DFT results

Calculations on Cu2ZnGeS4 (space group Ama2) with MACE-MPA-0 (machine-learned potential) yield a cell volume (Z = 4) of 616.9 Å³.